* lanthanum copper oxysulfide (LaCuOS) in P4/nmm, N_S center: r2SCAN with HSE06 band edges (remark: further charges may be stable) ZPL position for electron capture by a center of charge 0 1.84 eV, reorganization energy for electron capture by the q = 0 defect 0.58 eV, avg. phonon energy (e⁻ capture at q = 0) 24 meV, lower bound on the HR factor for electron capture at charge 0 23.9, classical energy barrier to non-radiative electron capture by the defect in charge state 0 0.68 eV, emission peak energy for radiative electron capture in charge state 0 1.26 eV
* BaP10 in Cmc21, at 300 K: r2SCAN cutoff frequency for 50% of the phonon heat transport 85 1/cm, cutoff frequency for 90% of the phonon heat transport 207 1/cm
* Rb4SeS in R-3m: r2SCAN+rVV10 ⟨V_Bader⟩(Rb) 31.1 Å³, ⟨V_Bader⟩(Se) 52.3 Å³, ⟨V_Bader⟩(S) 46.6 Å³
* P42/nmc ZrO2(101) on Cmc21 Ag2GeS3(100): r2SCAN+rVV10 ideal work of separation (W_sep) 0.40 J m⁻², minimum interfacial distance 2.42 angstrom, dipole potential step across the interface 0.39 eV
* Mg3PdAl3Sn2 in P-62m: r2SCAN g(EF) 0.18 per eV per atom
* perovskite potassium magnesium fluoride in Pm-3m: r2SCAN electronic band gap at the r2SCAN level without SOC 8.30 eV
* CuTaO3 in C2/m, (11-1) surface, ending in Cu over O: r2SCAN surface energy 0.81 J m⁻²
* NbS2 in P-6m2: r2SCAN+D3(BJ) density of states within about 0.4 eV of the Fermi energy 0.702 states/eV per atom